DFT results

[r2SCAN+rVV10] Hf2ZrTi3Nb3Pd3 (Cmm2, orthorhombic): calculated energy gap = 0.00 eV
[r2SCAN+rVV10] tetragonal Sr2ZnN2(110) covered by rutile IrO2(101): shortest interatomic distance across the interface = 2.13 Å, interface dipole barrier = 2.33 eV
[r2SCAN shifted to the HSE06 gap] K3Ca2RhO6 (C2/m, monoclinic): static index of refraction (electronic only) = 2.27, high-frequency relative permittivity = 5.14, long-wavelength birefringence = 0.403, birefringence (λ = 589 nm) = 2.283, photon energy at which the direct absorption coefficient reaches 1 μm⁻¹ = 1.72 eV
[r2SCAN] Y2MgGeO6 (R-3, rhombohedral): electron effective mass = 1.80 m_e
[r2SCAN shifted to the HSE06 gap] Ca2MgO3 (P-3m1, trigonal): photon energy at which the direct absorption coefficient reaches 1 μm⁻¹ = 6.03 eV, calculated absorption onset relative to the band gap = 0.30 eV, photon energy at which the direct absorption coefficient reaches 10 μm⁻¹ = 6.09 eV, direct-transition absorption coefficient α(589 nm) = 0.00 per μm, limiting efficiency of a 0.5-micrometre-thick solar cell based on the direct absorption spectrum = 0.0 %
[r2SCAN+U] SrLa2Fe2O7 (I4mm, tetragonal) (remark: has imaginary modes): minimum phonon frequency (negative if imaginary) = -141 cm⁻¹, highest phonon frequency ω_max = 750 cm⁻¹, highest LO phonon frequency at Γ = 696 cm⁻¹
[r2SCAN] La2Cu2Ge3 (Cmcm): EFG tensor eigenvalue V_zz for Cu = -1.35 ×10²¹ V/m², quadrupole asymmetry parameter for copper = 0.25, modulus of the copper nuclear quadrupole coupling e²Qq/h = 7.20 MHz, highest zero-field quadrupole resonance frequency of the Cu nuclei = 3.64 MHz
[HSE06] ordered Hg0.25Cd0.75Cl2 (R-3m, rhombohedral), Hg-site vacancy (V_Hg): trap level E_t − E_v (0/+) = 0.31 eV, trap depth E_c − E_t (0/+) = 3.47 eV, trap level E_t − E_v (2−/0) = 1.46 eV, trap depth E_c − E_t (2−/0) = 2.32 eV